First-principles data

With DFT-r2SCAN, we obtain for monoclinic Sc₂Ti₃TaN₆ [C2/m] a cell volume of 244.3 Å³ and a number of atoms in the cell of 24.
With DFT-PBE, we obtain for alpha-PbO2-type TiO₂ a cell volume of 125.8 Å³ and a number of formula units Z of 4.